Formula, Space group, Theory, Remark, Net magnetic moment [μB per formula unit]
Mo3Ni2O8, P63mc, vdW-DF2, -, 4.00
pyrochlore gadolinium stannate, -, r²SCAN, -, 0.00
AlZnNi3Ca, P2/m, r²SCAN, -, 0.00
ZnMn3C, Pm-3m, vdW-DF-C09, -, 7.18
CrNiP4, P21212, r²SCAN, -, 2.5
IrTeI, Pmmn, r2SCAN+rVV10, -, 0.00
Rb3LiV2O7, C2221, r²SCAN, -, 0.00
AlHgS2, Pbam, r2SCAN+rVV10, -, 0.00
β-lithium orthotantalate, -, r²SCAN, -, 0.00
WB, Pnma, PBE, -, 0.00
MnNi6O8, Cmmm, r2SCAN+U, -, 3.0
FeNi3Ag, Cmcm, HISS, another spin order may be lower, 5.53
cesium triiodide, Pnma, r²SCAN, -, 0.00
bismuth chloride, Cmcm, r2SCAN+D4, -, 0.00
GaH2P3O10·2H2O, P2/c, HSE06+D3, -, 0.00
Fe2BaNaF9, P21/c, r2SCAN+U, -, 0.00
NdGeSi, Cmcm, HISS, another spin order may be lower, 3.13
HoLiSe2, R-3m, PBEsol, other calculations of this phase find no net moment, 3.91
tavorite LiVPO5H, -, r2SCAN+U+rVV10, -, 2.00
Nb6O13, C2/m, r²SCAN, -, 0.00
Ru5TaZr2B2, P4/mbm, r²SCAN, -, 0.00
MnCo2Ni, I-4m2, PBEsol, another spin order may be lower, 3.73
Nb18Fe4O51, C2/m, r²SCAN, -, 0.00
Al2LiSbTe2, I-4m2, HSE06+D3, -, 0.00
InCo7, Fm-3m, rSCAN, another spin order may be lower, 11.78
CoSr2O2Br2, I4/mmm, r²SCAN, -, 0.00
Nb7Ge, Cmcm, r²SCAN, -, 0.00
Fe3VScLu, P63mc, r²SCAN, -, 2.68
Hf6AlN4, R-3m, PBEsol, -, 0.00
Ge2V2Te5, P-3m1, rVV10, another spin order may be lower, 4.11
RhUPO, P4/nmm, r²SCAN, -, 2.3
Nb5TaSi4, P4/m, r²SCAN, -, 0.00